First-principles data

According to r²SCAN, O8Rh3Ru in Immm has a cell volume V (Z = 2) of 249.1 Å³ and a volume per atom of 10.38 Å³. According to r2SCAN+U, Ag3Cl8CoNa3 in R-3m has a unit cell volume (hexagonal axes) of 1021 Å³, a number of atoms in the cell of 45 and a volume per atom of 22.69 Å³. At the PBEsol level, Pb2Pd9Sn in P-3m1 shows a unit-cell volume of 194.5 Å³, a number of atoms in the cell of 12 and a volume per atom of 16.21 Å³. According to PET-OMat-S (machine-learned potential), Ge2PtSi2Ta2W in Pm has a unit cell volume of 126.5 Å³, a number of atoms in the cell of 8 and a volume per atom of 15.81 Å³. According to mBEEF, GaS5SrTa in C2/c has a unit cell volume (Z = 4) of 761.3 Å³. According to PBEsol, C4SnZr3 in P-43m has a cell volume V (Z = 1) of 128.8 Å³ and a volume per atom of 16.10 Å³. At the PET-OMAD-S (machine-learned potential) level, wurtzite HgTe in P63mc shows a cell volume V (4 atoms) of 138.4 Å³. At the LDA level, elpasolite Cs2LiLaCl6 in Fm-3m shows a unit-cell volume of 1112 Å³ and a number of formula units Z of 4. At the r²SCAN level, IrSc3Zn2 in Cmmm shows a unit cell volume (12 atoms) of 212.9 Å³. At the HSE06 level, B3O6Sb in P2_13 shows a unit cell volume (Z = 4) of 1602 Å³ and a volume per atom of 40.05 Å³. At the PBE level, In3Pd2 in P-3m1 shows a conventional cell volume (Z = 1) of 103.1 Å³. At the PBEsol level, Rh4Sc3Te4Y in P-43m shows a cell volume V (Z = 1) of 249.6 Å³.